Simulation summary

At the r2SCAN+rVV10 with HSE06 band edges level, ZrS2(0001) (P-3m1) with a GaSe(0001) (P-6m2) overlayer shows a VBM of GaSe relative to ZrS2 of 1.38 eV and a CBM of GaSe relative to ZrS2 of 1.49 eV.

At the r2SCAN+rVV10 with HSE06 band edges level, LaGaO3(110) (Pnma) with a Sr3P2O8(0001) (R-3m) overlayer shows a VBM of Sr3P2O8 relative to LaGaO3 of 0.15 eV and a CBM of Sr3P2O8 relative to LaGaO3 of 2.18 eV.